Calculated properties

According to HSE06, monoclinic Ba5AsP7 (space group Cm, monoclinic) has a computed smallest direct gap of 1.716 eV.